compound	symmetry	method	result
Ir2 Y2 Zn3	C2/m	r2SCAN	volume of the conventional unit cell 259.0 Å³; number of formula units Z 2; volume per atom 18.50 Å³
O5 Rh1 V2	Cmcm	PBE+U	volume of the conventional unit cell 383.4 Å³; number of atoms in the cell 32
I2 K1 Tl1	C2/m	TPSS	volume of the conventional unit cell (8 atoms) 370.7 Å³; volume per atom 46.33 Å³
cotunnite-type PbF2	-	PBEsol	volume of the conventional unit cell 188.7 Å³; number of formula units Z 4
Pd5 Re1 Si1	P4/mmm	PBEsol	volume of the conventional unit cell 103.0 Å³; number of formula units Z 1
B2 CoAl	Pm-3m	PBEsol	volume of the conventional unit cell (2 atoms) 22.49 Å³; volume per atom 11.24 Å³
Cl6 Gd1 In1	R-3	r2SCAN	volume of the conventional unit cell (hexagonal axes) 646.8 Å³; number of formula units Z 3
SnGe3	P3m1	PET-OMat-S (machine-learned potential)	volume of the conventional unit cell 324.5 Å³; number of atoms in the cell 12
K1 Li2 Rb1 Te2	P4mm	WC	volume of the conventional unit cell 183.4 Å³; number of formula units Z 1
NiCo6Ge	P-6m2	PBEsol	volume of the conventional unit cell (Z = 1) 85.26 Å³
zircon-type LuPO4	I41/amd	PBE	volume of the conventional unit cell 284.1 Å³; number of atoms in the cell 24; volume per atom 11.84 Å³
Pb3SnS4	P4/mmm	PBEsol	volume of the conventional unit cell 205.2 Å³; number of atoms in the cell 8
ordered CdS0.8Te0.2	I-4m2	AM05	volume of the conventional unit cell 543.1 Å³; number of atoms in the cell 20; volume per atom 27.16 Å³
Al1 Au2 B1 O4	I-4	vdW-DF2	volume of the conventional unit cell (Z = 2) 195.3 Å³
wurtzite MgS	P63mc	PBE	volume of the conventional unit cell (Z = 2) 92.28 Å³; volume per atom 23.07 Å³
Cd1 Li2 O4 Si1	C2221	PBE	volume of the conventional unit cell (Z = 4) 386.9 Å³
EuSe2	I4/mcm	rVV10	volume of the conventional unit cell (Z = 4) 316.7 Å³
B8P6SbAs	Amm2	PET-OMat-S (machine-learned potential)	volume of the conventional unit cell (32 atoms) 407.0 Å³
ordered Ba0.5Sr0.5O2	C2/m	r2SCAN+rVV10	volume of the conventional unit cell 180.4 Å³; number of atoms in the cell 12
Pt1 Sn1 Zn1	F-43m	r2SCAN	volume of the conventional unit cell (Z = 4) 234.2 Å³; volume per atom 19.52 Å³
Cd2 Mg2 Se1 Te5 Zn2	C2	PET-MAD-S 1.6 (machine-learned potential)	volume of the conventional unit cell 747.4 Å³; number of formula units Z 2
Co1 Cu1	P-6m2	SevenNet-0 (machine-learned potential)	volume of the conventional unit cell (2 atoms) 22.87 Å³
Mo3 W2	I4/mmm	EAM (force field)	volume of the conventional unit cell 158.4 Å³; number of formula units Z 2; volume per atom 15.84 Å³
B2 Ge1 O5	P1	HSE06	volume of the conventional unit cell (8 atoms) 127.2 Å³